r2SCAN+rVV10 predicts that AgCd$_{2}$GaSe$_{2}$S$_{2}$ (010) [Cm] (terminated by AgCd$_{2}$GaSe$_{2}$S$_{2}$ over AgCd$_{2}$GaSe$_{2}$S$_{2}$) has an Ag surface-atom displacement along the outward normal, referenced to the slab center of -0.65 Å and a Ga surface-atom displacement along the outward normal, referenced to the slab center of -0.67 Å.

DFT (r2SCAN) predicts that Pt$_{9}$In$_{2}$Sb [P4/mmm] (remark: metallic, and in good metals electrons carry most of the heat) has a bulk/shear modulus ratio of 3.38, a compressional wave velocity of 4.12 km s⁻¹, a transverse speed of sound of 1.90 km s⁻¹, a mean sound speed of 2.14 km s⁻¹, a Debye temperature θ$_{D}$ of 251 K and a theoretical minimum κ$_{L}$ of 0.68 W m-1 K-1.

r2SCAN+rVV10 gives Rb$_{3}$MgPa$_{3}$S$_{8}$ [R-3m] an E$_{F}$-referenced center of mass of the occupied S 3p partial DOS of -3.84 eV.

DFT (r2SCAN) predicts that Y$_{2}$MgRh$_{4}$Sn$_{3}$ [P-4m2] has a first-neighbor distance r(Rh–Sn) of 2.57 Å, a first-neighbor distance r(Mg–Rh) of 2.66 Å and a first-neighbor distance r(Y–Rh) of 3.24 Å.

r2SCAN+rVV10 gives Y$_{4}$Bi$_{3}$P [Cmmm] an elastic stiffness constant C$_{44}$ of 29.7 GPa, an elastic stiffness constant C$_{55}$ of 68.8 GPa and an elastic stiffness constant C$_{66}$ of 29.2 GPa.

DFT (r2SCAN) predicts that Ag2Ga5 [R-3m] has an interband part of Im ε(ω) at a photon energy of 0.5 eV of 174, an interband part of Im ε(ω) at a photon energy of 0.75 eV of 133, an interband part of Im ε(ω) at a photon energy of 1 eV of 76, an interband part of Im ε(ω) at a photon energy of 1.25 eV of 51, an interband part of Im ε(ω) at a photon energy of 1.5 eV of 38 and an interband part of Im ε(ω) at a photon energy of 2 eV of 22.

PET-MAD-S 1.6 (machine-learned potential) predicts that Si$_{2}$GeC$_{3}$ [Cm] (+0.8% isotropic strain within the (100) plane) has a ΔE vs. the undeformed cell of 2.385 meV/atom and a ⟨σ$_{∥}$⟩ (tension positive) of 4.257 GPa.

DFT (r2SCAN) gives RuBiAs [P21/c] a free-carrier plasma energy without interband screening of 2.55 eV, a minimum unscreened ħω_p over polarizations of 2.06 eV, a lowest plasmon frequency of 18.70 eV, a solar absorptance of an opaque sample of 48 %, a T$_{vis}$ of a 10 nm film of 23 % and a width of the photon-energy range with hyperbolic dispersion of 0.00 eV.

DFT (r2SCAN) predicts that YCu$_{2}$As$_{2}$O$_{4}$Se$_{2}$ [C2/m] has a g(E$_{F}$) of 0.23 per eV per atom.

hybrid DFT (HSE06) predicts that NiLi [Pm-3m] has a calculated VBM–CBM gap of 0.00 eV.

DFT (r2SCAN) gives La2Fe2Si2N [C2/m] a La 5d orbital occupancy per atom of 2.1, an E$_{F}$-referenced center of mass of the occupied La 5d partial DOS of -2.68 eV, a La 4f orbital occupancy per atom of 0.2, an E$_{F}$-referenced center of mass of the occupied La 4f partial DOS of -2.00 eV, a Fe 3d orbital occupancy per atom of 6.7 and an E$_{F}$-referenced center of mass of the occupied Fe 3d partial DOS of -2.68 eV.

DFT (r2SCAN) gives CrMn$_{2}$Ni [P4/mmm] a formation energy from the elements of -0.15 eV per atom.